Calculated properties

According to r²SCAN, tetragonal BN₄Zr₅ in I4/m has a single-crystal elastic constant C16 of 19.9 GPa.
According to r²SCAN, tetragonal Cd₂GeP₄Sn in I4̄ has a single-crystal elastic constant C11 of 102 GPa, a single-crystal elastic constant C12 of 52.0 GPa, a single-crystal elastic constant C13 of 55.0 GPa, a single-crystal elastic constant C33 of 95.1 GPa, a single-crystal elastic constant C44 of 47.2 GPa and a single-crystal elastic constant C66 of 45.3 GPa.